First-principles data

- CdMg$_{2}$Se$_{2}$Te(310) surface (space group Cmc2$_{1}$), top layer MgCdTeSe, then MgSe, from the bulk band edges: r²SCAN+rVV10 surface electron affinity 3.82 eV
- SrCuInS$_{3}$ (strontium copper indium sulfide) (space group P2$_{1}$/m): HSE06 theoretical least direct gap 1.67 eV, theoretical band gap with spin-orbit coupling 1.67 eV
- Y$_{2}$ScIn$_{3}$Se$_{6}$ (yttrium scandium indium selenide) (space group C2/m): r²SCAN+rVV10 shear modulus 26.0 GPa, Young's modulus 65.2 GPa, Poisson ratio 0.25, density 5.33 g/cm³, hydrostatic bulk modulus 44.2 GPa, universal anisotropy index 0.70
- Pd-Cu-Sn compound Pd$_{2}$CuSn (space group Fm-3m): r2SCAN mean Bader basin volume (Pd) 16.9 Å³, mean Bader basin volume (Cu) 11.9 Å³, mean Bader basin volume (Sn) 15.8 Å³
- BaGaNpO$_{6}$ (barium gallium neptunium oxide) (space group P312): r2SCAN mean electron effective mass 39.00 electron masses
- GaTe$_{1-x}$Se$_{x}$ (x = 0.114) (space group P6$_{3}$/mmc), configurationally random alloy: r²SCAN+rVV10 mixing energy 5.4 meV/atom, interaction parameter 0.108 eV per shared site, density 5.34 g/cm³, volume above Vegard's law 0.4 %
- melilite-type Be$_{2}$GeO$_{7}$Pr$_{2}$(100) surface, t$_{film}$ = 3.8 Å: r2SCAN (remark: not the ground state) surface electron affinity 2.85 eV
- Ba$_{3}$Ge$_{5}$ (barium germanide) (space group Cmcm), (110) surface, top layer Ge, then Ba: r2SCAN work function 2.82 eV
- Co-Pt compound Co$_{3}$Pt (space group Pmmn): r2SCAN states at the Fermi level per eV per atom of its element (Co 3d) 0.49, states at the Fermi level per eV per atom of its element (Pt 5d) 0.20
- AlB2-type YB2 (space group P6/mmm), dilute Cu solute: r2SCAN (remark: it replaces B) heat of solution at saturation 1.59 eV, change of volume 9.4 Å³ per solute atom, strongest binding with a neighbouring vacancy 0.71 eV
- V-Mo-Ru compound V$_{6}$MoRu (space group P4/mmm): r2SCAN shear modulus 59.3 GPa, Young's modulus 164 GPa, Poisson ratio 0.38, density 7.76 g/cm³, hydrostatic bulk modulus 226 GPa, universal anisotropy index 1.2
- HgZn$_{2}$Se$_{3}$ (mercury zinc selenide) (space group Cc): HSE06 + spin-orbit coupling undoped Seebeck coefficient (best conducting, 900 K) -524 μV/K, undoped Seebeck coefficient (second, 900 K) -556 μV/K, undoped Seebeck coefficient (third, 900 K) -511 μV/K
- BeCu$_{2}$S$_{2}$Se$_{2}$Si (space group Pc): DD-r²SCANH with spin-orbit coupling theoretical band gap 3.06 eV
- SrPtWO$_{6}$ (strontium platinum tungsten oxide) (space group P312): PBEsol elastic constant C13 68.84 GPa, elastic constant C33 100.4 GPa, elastic constant C44 38.81 GPa, Poisson's ratio (Hill average) 0.329, longitudinal speed of sound in a polycrystal 4.526 km/s, transverse speed of sound in a polycrystal 2.284 km/s
- ordered Sc$_{0.25}$Ga$_{0.75}$N (space group P-43m): r2SCAN onset of strong absorption (10 per μm) 3.861 eV, reflectance at 589 nm 18.86 %, refractive index at 589 nm 2.535, extinction coefficient at 589 nm 0.000, refractive index at 193 nm 2.722, extinction coefficient at 193 nm 2.050
- BrN$_{3}$Sr (space group P2$_{1}$/m): r2SCAN energy above hull 43 meV/atom, cohesive energy 4.38 eV/atom, density 3.81 g/cm³